At the DFT (r2SCAN) level, Hf2Ti2In2AlGa in Pmm2 shows a volume of the unit cell of 297.4 Å³ and a number of formula units Z of 2.